First-principles data

- K2PtCl4 [P4/mmm]: r2SCAN and r2SCAN+rVV10 largest ω_LO among the polar modes 326 cm^-1
- Cd3SiO5 [P4/nmm]: r2SCAN meta-GGA largest ω_LO among the polar modes 1012 cm^-1
- Li2CuO2 [Immm]: r2SCAN and HSE06 largest ω_LO among the polar modes 716 cm^-1
- RuMn2Ba3O9 [#160]: r2SCAN+U and HSE06 largest ω_LO among the polar modes 740 cm^-1